DFT results

r2SCAN+rVV10 predicts that SrAg₂SnS₄ (I222) has an E_b (hydrogenic donor) of 28.3 meV, a hydrogenic donor radius of 19.3 angstrom and a static relative permittivity ε_r screening a point charge of 13.2.
r2SCAN predicts that SrNdCuSe2S (Cmcm) has a ΔE_f of -1.8 eV atom⁻¹.
HSE06 predicts that AuAs₃ (Pmm2) has a computed VBM–CBM gap of 0.0 eV.
r2SCAN gives BaSi2O4(OH)2·2H2O (P21/c) an energy above hull (E_hull) of 0.0 meV/atom, an atomisation energy per atom of 4.88 eV atom⁻¹ and a ρ of 3.11 g/cm³. Experimentally, it has a density of 3.06 g/cm³ (krauskopfite, single crystal, calculated from X-ray cell).
PBEsol gives TaNb₂W₃ (P4/mmm) an electronic density of states near the Fermi level (within about 0.4 eV) of 0.718 states/eV per atom and a highest phonon frequency at q = 0 for the cell used in the calculation of 251.2 1/cm.
r2SCAN gives BaCo2Ga3 (Cmcm) a number of 4p electrons per gallium atom in filled states of 2.5 and a band center ε_4p − E_F of occupied Ga states of -3.18 eV.
r2SCAN gives SrAgAu4 (F-43m) a Sr 4d partial density of states at the Fermi level per eV per Sr atom of 0.37, an Ag 4d partial density of states at the Fermi level per eV per Ag atom of 0.014 and an Au 5d partial density of states at the Fermi level per eV per Au atom of 0.091.
r2SCAN gives ordered Hg₀.₂₅Zn₀.₇₅S (Cm) (P = 1.5 GPa) (remark: without LO-TO splitting) an ω_max(Γ) of 342 1/cm.
PET-OMAD-S (machine-learned potential) gives VW₂CN₂ (Amm2) a frequency of the lowest Γ-point optical mode (negative values denote imaginary frequencies) of 123.8 1/cm.
MACE-MPA-0 (machine-learned potential) gives La3Pd2Ge4 (C2/m) (+1% uniaxial strain along [010], other dimensions held) an energy relative to the unstrained structure of 0.906 meV/atom and a tension-positive uniaxial stress of 1.223 GPa.
HSE06 predicts that an Al-on-vanadium antisite defect (Al_V) in AlVO₄ (C2/m) has an ε(+/-) − E_v of 1.65 eV, an E_c − ε(+/-) of 2.22 eV, an ε(-/2-) − E_v of 2.39 eV and an E_c − ε(-/2-) of 1.49 eV.
r2SCAN+U gives the (001) surface of BiCrO3 (Pnma) (ending in 2 O over O, from the bulk band edges) an E_vac − E_VBM of 4.6 eV.